| Crystal | Space group | Case | Method | Remark | Result | measured |
|---|---|---|---|---|---|---|
| ZrPd | Pmma | - | r²SCAN | - | Re(ε) at 633 nm -6.3; Im(ε) at 633 nm 12 | - |
| tetragonal dimagnesium cobalt pentahydride | - | - | r²SCAN | - | high-frequency dielectric constant 7.02; ε$_{ion}$ 10.7; real part of the refractive index 2.65; birefringence magnitude 0.378; sub-bandgap reflectance 0.204; α$_e$ 10.2 Å³ per formula unit | - |
| MnSeO3 | P21/c | at 300 K | r2SCAN+U | - | intragrain lattice thermal conductivity along a for a grain size of 100 nm 0.82 W/(m K); κ$_L$ ∥ b (within one 100 nm grain) 0.76 W/(m K); lattice thermal conductivity along the c axis within a single 100 nm grain 0.94 W/(m K) | - |
| Li$_2$Sm$_2$Ge$_3$ (lithium samarium germanide) | #63 | - | r²SCAN | - | high-energy cut-off of the phonon spectrum 60 meV | - |
| alpha-diarsenic triselenide | - | native arsenic interstitial | DD-RSH-CAM | further charges may be stable | (2+/3+) thermodynamic transition level above the valence band edge 0.45 eV; (2+/3+) thermodynamic transition level below the conduction band edge 1.80 eV; (+/2+) thermodynamic transition level above the valence band edge 0.54 eV; (+/2+) thermodynamic transition level below the conduction band edge 1.70 eV | - |
| Cu$_3$Nb$_2$O$_8$ (copper niobium oxide) | #2 | (12$\bar{2}$) slab, CuO$_3$-terminated, with CuNb$_2$O$_2$ beneath | r²SCAN | - | site-projected magnetic moment of the outermost Cu atoms 0.55 μB | - |
| BaLaCuTeSe2 | Pnma | - | r2SCAN+rVV10 | - | m$_e$* (DOS) 0.91 m0; effective density of states at the conduction band edge at 300 K 2.2e+19 per cm³; E$_{CB2}$ − E$_{CB1}$ 0.20 eV; effective mass (holes) 1.3 m0; m$_{dh}$* 1.6 m0; N$_V$ (300 K) 5.1e+19 per cm³ | - |
| Cu$_2$RhIrRe$_2$S$_8$ | #82 | - | HSE | - | V/N 16.6 Å³/atom | - |
| TeSO$_4$ | #9 | tellurium-site gallium | r2SCAN, against HSE06's band edges | - | defect emission peak energy 1.54 eV; classical capture barrier 0.41 eV | - |
| K$_4$ZnAs$_2$ (potassium zinc arsenide) | #166 | holes in the valence band | HSE06 + SOC | - | Seebeck coefficient at 300 K and a carrier concentration of 1e+18 cm⁻³ 764 μV/K; Seebeck coefficient at 300 K and a carrier concentration of 1e+19 cm⁻³ 566 μV/K; Seebeck coefficient at 300 K and a carrier concentration of 1e+20 cm⁻³ 368 μV/K; Seebeck coefficient at 300 K and a carrier concentration of 1e+21 cm⁻³ 171 μV/K | - |
| Sm$_{0.9}$Ta$_{0.1}$O$_{1.6}$/GaN insulator-semiconductor interface | - | - | r²SCAN | a learned potential made the glass | volumetric mass density of the gate dielectric 7.264 g/cc; electronic dielectric constant of the gate insulator 4.015 | - |
| inverse spinel magnesium ferrite | #74 | - | r2SCANh | - | ΔE$_f$ -2.19 eV per atom | MgFe2O4 (α, cubic, Fd-3m): formation enthalpy = -1428 kJ/mol |
| Ag$_5$AsS$_5$ | #12 | - | r²SCAN | - | C$_{44}$ 11.0 GPa; C$_{55}$ 19.4 GPa; C$_{66}$ 19.3 GPa; C$_{15}$ -4.0 GPa; C$_{25}$ 2.2 GPa; C$_{35}$ 9.0 GPa | - |
| CuAlHfS$_4$ (copper aluminum hafnium sulfide) | #74 | - | HSE06 + SOC | - | number density of carriers of each sign without doping at 600 K 1.1e+15 per cm³; number density of carriers of each sign without doping at 900 K 8.1e+16 per cm³ | - |
| double perovskite NiMnIn$_2$O$_6$ | - | - | r2SCAN+U | - | b-axis hole mass m$_h$,b 1.0 m0; effective mass of holes at 14° to the a-axis 1.3 m0; m$_h$ at 14° to the (001) plane normal 11 m0 | - |
| La$_2$Ni$_2$Cu$_3$ intermetallic | #12 | - | r²SCAN | - | ΔE$_f$ -0.19 eV per atom | - |
| La5Bi2Sb2 | Cmce | - | r2SCAN+rVV10 | - | ω$_p$ 1.69 eV; rms electron group velocity at E$_F$ 2.04 ×10⁵ m/s; ρλ 37.7 ×10⁻¹⁶ Ω m²; minimum unscreened plasma frequency 1.51 eV; maximum plasma frequency 1.81 eV; product of resistivity and electron mean free path along the most favourable axis 33.5 ×10⁻¹⁶ Ω m² | - |
| MnRuSe2 | P-4m2 | - | r2SCAN+rVV10 | - | modulus of rigidity (G) 24.6 GPa; modulus of elasticity 60.3 GPa; Poisson's ratio 0.23; crystallographic density D$_x$ 6.38 g/cc; modulus of hydrostatic compression 31.8 GPa; A$_U$ 2.1 | - |
| WAlB | Cmcm | neutral Al vacancy, Al-rich | r²SCAN | - | E$_{form}$ 0.72 eV | - |
| C$_{13}$SbN$_2$H$_{11}$Br$_2$ | #8 | - | r2SCAN+rVV10 | - | m$_e$* (DOS) 6.2 m0; effective density of states at the conduction band edge at 300 K 3.9e+20 per cm³; E$_{CB2}$ − E$_{CB1}$ 0.17 eV; effective mass (holes) 7.3 m0; m$_{dh}$* 6.3 m0; N$_V$ (300 K) 4e+20 per cm³ | - |
| Na$_2$TiV$_2$S$_6$ (sodium titanium vanadium sulfide) | #12 | - | r²SCAN | - | ΔE$_f$ -1.40 eV per atom | - |
| wurtzite boron nitride | - | nitrogen-site sulfur | r2SCAN with HSE06 band edges | - | unpaired-spin count for q = +1 0.00; unpaired-spin count for q = 0 1; unpaired-spin count for q = -1 0.00 | - |
| SnZnSeTe | #6 | - | r²SCAN | - | lowest ω$_{opt}$(Γ) (< 0 if imaginary) 38.19 1/cm | - |
| ordered MgI$_{0.5}$Br$_{1.5}$ | #164 | - | r2SCAN+rVV10 | - | principal component of the electric field gradient at the iodine site 1.88 ×10²¹ V/m²; I-site field-gradient asymmetry parameter 0.00; I NQCC (absolute value) 31.2 MHz; highest ν$_{NQR}$(I) 9.36 MHz; principal component of the electric field gradient at the bromine site -4.65 ×10²¹ V/m²; Br-site field-gradient asymmetry parameter 0.59 | - |